DFT results

Cu2HgGeSe3Te (Aem2) / PBEsol / volume of the unit cell (32 atoms) 768.6 Å³
Ti3GeO8 (Pm) / PBE / volume of the unit cell (Z = 1) 194.3 Å³
Sc2CoGe2 (C2/m, No. 12) / r²SCAN / volume of the unit cell 339.8 Å³ / number of atoms in the cell 20 / volume per atom 16.99 Å³
InSeCl (P2_1/c, No. 14) / r2SCAN+rVV10 / volume of the unit cell (Z = 4) 317.6 Å³
PtAuAg10 (Cm, No. 8) / r²SCAN / volume of the unit cell 411.0 Å³ / number of atoms in the cell 24 / volume per atom 17.12 Å³
LaSc3O6 (R-3, No. 148) / PBEsol / volume of the unit cell (hexagonal axes, 30 atoms) 413.6 Å³
NaLaHf2O6 (P4/mmm, No. 123) / PBEsol / volume of the unit cell 133.1 Å³ / number of formula units Z 1 / volume per atom 13.31 Å³
Cu2Al (P6_3/mmc, No. 194) / r²SCAN / volume of the unit cell 74.34 Å³ / number of formula units Z 2
BiAuO2 (C2/c, No. 15) / r²SCAN / volume of the unit cell (Z = 4) 305.8 Å³
BaAc3Au4 (Pm, No. 6) / r2SCAN+rVV10 / volume of the unit cell (Z = 1) 243.4 Å³
antifluorite Mg2Sn / r²SCAN / volume of the unit cell 307.6 Å³ / number of atoms in the cell 12
CdHgSe2 (P3m1, No. 156) / PBEsol / volume of the unit cell 114.6 Å³ / number of formula units Z 1
MgNbZn2 (Fm-3m, No. 225) / MACE-MPA-0 (machine-learned potential) / volume of the unit cell (16 atoms) 258.5 Å³
Rb2CoPtCl6 (P4/mmm, No. 123) / r2SCAN+U+rVV10 / volume of the unit cell (10 atoms) 238.5 Å³
BaNiGe (Pnma, No. 62) / GAM / volume of the unit cell 337.8 Å³ / number of formula units Z 4 / volume per atom 28.15 Å³
Ti6Mo3WAl2 (I4mm, No. 107) / BEEF-vdW / volume of the unit cell 387.8 Å³ / number of formula units Z 2 / volume per atom 16.16 Å³
MgHf2Ru5B2 (P4/mbm, No. 127) / r²SCAN / volume of the unit cell 269.2 Å³ / number of atoms in the cell 20
MgIn2Se4 (I-42d, No. 122) / MACE-MPA-0+D3(BJ) (machine-learned potential) / volume of the unit cell (Z = 4) 722.7 Å³ / volume per atom 25.81 Å³
PbHfO3 (R3m, No. 160) / PET-OMAD-S (machine-learned potential) / volume of the unit cell (hexagonal axes) 211.9 Å³ / number of atoms in the cell 15
TiRhZn (P-3m1, No. 164) / PET-MAD-S 1.6 (machine-learned potential) / volume of the unit cell (Z = 2) 86.96 Å³
σ-Nb2Pt / r²SCAN / volume of the unit cell 509.7 Å³ / number of formula units Z 10 / volume per atom 16.99 Å³
Pt (Fm-3m, No. 225) / r²SCAN / volume of the unit cell (4 atoms) 61.33 Å³ / volume per atom 15.33 Å³
BaSr2ReO6 (I4/m, No. 87) / r²SCAN / volume of the unit cell (20 atoms) 314.7 Å³
Cs2GeCl4 (Fmm2, No. 42) / r2SCAN+rVV10 / volume of the unit cell (28 atoms) 948.4 Å³
C6H4CdN6O8Pb2 (C2/c, No. 15) / r2SCAN+rVV10 / volume of the unit cell (Z = 4) 1146 Å³
Au5AgSn6 (P-3m1, No. 164) / r²SCAN / volume of the unit cell (Z = 1) 276.0 Å³ / volume per atom 23.00 Å³
Nb5Ir (Cmmm, No. 65) / r²SCAN / volume of the unit cell 206.0 Å³ / number of formula units Z 2
Zn2C (Fm-3m, No. 225) / r²SCAN / volume of the unit cell (12 atoms) 137.7 Å³
Fe6CoPtNi4 (Amm2, No. 38) / PET-OMat-S (machine-learned potential) / volume of the unit cell 281.7 Å³ / number of formula units Z 2 / volume per atom 11.74 Å³
Ba2SrTi3O9 (Cmmm) / MACE-MPA-0 (machine-learned potential) / volume of the unit cell 384.7 Å³ / number of atoms in the cell 30
Pb2(VO)3(SeO3)5 (Pnma) / revPBE (remark: it relaxed far from the starting structure) / volume of the unit cell 1883 Å³ / number of formula units Z 4
BaAgSn3 (I4mm, No. 107) / HISS / volume of the unit cell 288.1 Å³ / number of formula units Z 2